Crystal	Symmetry	Theory	Result
AgCoTe4	P2/m	BLYP	volume per atom 29.7 Å³ per atom
Ga5Pd	P21/m	DFT-r2SCAN	real part of the dielectric constant at a wavelength of 633 nm -2.1; absorptive part ε_2 of the complex permittivity for 633 nm light 32
InZn6Ag6	P6/mmm	DFT-r2SCAN	avg. Bader charge (Ag) -0.22 e; avg. Bader charge (Zn) 0.14 e; avg. Bader charge (In) 0.45 e
Sn6Au2Ag	C2/m	DFT-r2SCAN	product of resistivity and electron mean free path along the least favourable axis 29.7 ×10⁻¹⁶ Ω m²